formula & space group & system & theory & remark & result & experiment \\
\hline
Nb2In & I4/mmm & - & r2SCAN-L & - & calculated band gap 0.0 eV & - \\
ScGaAl2N4 & Cmmm & at 8 GPa & PBEsol & - & calculated band gap 2.1 eV & - \\
KCaCrBr6 & P-31c & - & r2SCAN+U+rVV10 & - & Curie temperature 3.5 K; mean field temperature 4.4 K; Curie Weiss temperature 4.4 K; magnon bandwidth 1.0 meV; spin wave stiffness 6.9 meV Å²; exchange stiffness 0.03 pJ/m & - \\
Ti6CN5 & P-6m2 & - & HSE06 & - & calculated band gap 0.0 eV & - \\
Ta3Nb3W4Mo4 & Amm2 & Amm2 order with 50% unlike pairs & PBEsol & - & volume 16 Å³ per atom & - \\
Li2MnCl4 & I-42m & - & LDA & - & longitudinal speed of sound in a polycrystal 3.314 km/s; transverse speed of sound in a polycrystal 1.579 km/s; elastic Debye temperature 190.9 K & - \\
CdIn2GeN4 & Pnma & - & r2SCAN & - & lattice thermal conductivity in its best direction at 300 K by the Boltzmann equation in r2SCAN 25.62 W/(m K) & - \\
β-uranyl hydroxide & - & - & r2SCAN+rVV10 & - & energy above hull 13 meV/atom; cohesive energy 5.46 eV/atom; density 5.91 g/cm³; formation energy with spin-orbit coupling -2.325 eV/atom & density 5.67 g/cm³ (β), formation enthalpy -2.2704 eV/atom (β, 298 K) \\
Li2PaNpO6 & R-3 & - & r2SCAN & - & quadrupole coupling size (O) 0.974 MHz; highest NQR line (O) 0.291 MHz & - \\
Li2PdP2O7 & Imma & - & r2SCAN & - & strongest infrared line 993 cm-1; strongest infrared line's intensity 1518 km/mol; total infrared intensity 7014 km/mol; highest polar longitudinal frequency 1236 cm-1 & - \\
Mg4Pt2InSi & P-6m2 & - & r2SCAN & - & plasma frequency 4.86 eV; rms Fermi velocity 10.3 ×10⁵ m/s; resistivity times mean free path 22.1 ×10⁻¹⁶ Ω m²; lowest plasma frequency 1.28 eV; highest plasma frequency 5.88 eV; resistivity times mean free path along best axis 15.2 ×10⁻¹⁶ Ω m² & - \\
La6BiPSe4 & C2/m & - & PBEsol & - & elastic Debye temperature 253.6 K & - \\
Rb4CoSi2O7 & P-1 & - & HSE06 & - & sizes of the largest moments within atomic spheres (Co) 2.56 μB & - \\
Sr2Fe2O5 & Ima2 & - & r2SCAN+U & - & mean electron effective mass 14.00 electron masses & - \\
CsPrCr2O8 & P-3m1 & - & r2SCAN & - & mean electron effective mass 2.00 electron masses & - \\
Ta2Cr2O11 & R-3m & isolated sheet, number of layers: 2 & PET-OMat-S+D3(BJ) (machine-learned potential) & - & cleavage energy 0.3 J/m² & - \\
FeRh18Zn10B8 & P4/mbm & - & r2SCAN & - & nearest neighbours (Rh–B) 2.10 Å; nearest neighbours (Zn–Zn) 2.53 Å; nearest neighbours (Fe–Rh) 2.56 Å; nearest neighbours (Rh–Zn) 2.57 Å; nearest neighbours (Zn–B) 2.57 Å & - \\
Bi2CuSbO6 & P21/c & Sb-on-Bi antisite defect & r2SCAN with HSE06 band edges & - & transition level above valence band (+1/0) 0.75 eV; transition level below conduction band (+1/0) 2.12 eV; transition level above valence band (0/-2) 2.08 eV; transition level below conduction band (0/-2) 0.79 eV & - \\
Y2NiRuGa4 & Amm2 & - & r2SCAN & - & wavelength (dip in reflectance) 420 nm; reflectance (dip in reflectance) 43 % & - \\
Cu2HgGeSe2S2 & Fmm2 & temperature: 300 & Boltzmann equation in PET-MAD, on a structure that the potential relaxed and DFT didn't & - & share of the lattice thermal conductivity that is tunnelling between modes at 300 K by the Boltzmann equation in a learned potential 8.00 %; share of the heat-carrying phonons' scattering that is by four-phonon collisions at 300 K by the Boltzmann equation in a learned potential 19.0 %; free path beyond which half of the heat is carried at 300 K by the Boltzmann equation in a learned potential 37.2 nm; lattice thermal conductivity along a at 300 K by the Boltzmann equation in a learned potential 1.49 W/(m K); lattice thermal conductivity along b at 300 K by the Boltzmann equation in a learned potential 1.49 W/(m K); lattice thermal conductivity along c at 300 K by the Boltzmann equation in a learned potential 1.29 W/(m K) & - \\
Fm-3m Co2MnSn(100) on Fm-3m TaN(100) & - & - & r2SCAN+rVV10 & - & work of separation 5.05 J/m²; shortest distance across 1.96 Å; contact potential 1.22 eV & - \\
UB4O8 & C2/c & - & r2SCAN+U & - & elastic constant (C44) 119 GPa; elastic constant (C55) 148 GPa; elastic constant (C66) 110 GPa; elastic constant (C15) 6.3 GPa; elastic constant (C25) -3.2 GPa; elastic constant (C35) 11.0 GPa & - \\
cesium hexabromouranate(V) & R-3m & - & r2SCAN+U & - & net magnetic moment 0.0 μB per atom & - \\
ScCo6As4 & P-6m2 & - & r2SCAN & metallic, and in good metals electrons carry most of the heat & bulk over shear modulus 1.94; longitudinal sound speed 5.79 km/s; transverse sound speed 3.20 km/s; mean sound speed 3.56 km/s; Debye temperature 453 K; minimum lattice thermal conductivity 1.2 W/(m K) & - \\
AgGaTeSe & Cc & - & phonons at Γ and the response to a field (r2SCAN+rVV10) & - & static permittivity, as AMSET was given it 11.4; polar phonon's effective energy 24 meV & - \\
CuAuIn2 & Amm2 & - & r2SCAN & - & reflectance (450 nm) 77 %; reflectance (550 nm) 77 %; reflectance (633 nm) 76 %; reflectance (650 nm) 75 % & - \\
BiCu3S4 & I-42m & - & r2SCAN & - & bulk modulus 75 GPa & - \\
K7SrBi2B15O30 & R32 & - & r2SCAN & - & energy above hull 11 meV/atom; cohesive energy 5.94 eV/atom; density 2.99 g/cm³; formation energy with spin-orbit coupling -2.460 eV/atom & - \\
YAgOTe & P4/nmm & temperature: 300 K & r2SCAN & - & cubic forces at classical thermal displacements percent of harmonic 19; four phonon percent of heat carrying phonons scattering 10; tunnelling percent of conductivity 11 & - \\
Th2TlH4 & I4/mcm & - & r2SCAN & - & mean Bader basin volume (Th) 21.6 Å³; mean Bader basin volume (Tl) 29.3 Å³; mean Bader basin volume (H) 6.8 Å³ & - \\
C9H9ClO3 & P21 & - & r2SCAN+rVV10 & - & bulk over shear modulus 2.56; longitudinal sound speed 3.43 km/s; transverse sound speed 1.74 km/s; mean sound speed 1.95 km/s; Debye temperature 272 K; minimum lattice thermal conductivity 0.84 W/(m K) & - \\
NaRhF6 & R-3 & under biaxial strain of -1.6% in the (0001) plane & r2SCAN & - & density of states within about 0.2 eV of the Fermi level 0.680 states/eV per atom; spin polarisation near the Fermi level -100 %; largest spin moment on one atom 1.098 μB & - \\